DFT results

Task: estimate the G0W0+BSE result for SnSiO4 [Cmmm] (-1.5% biaxial strain in the (001) plane).
Answer: refractive index at 589 nm with excitons 1.879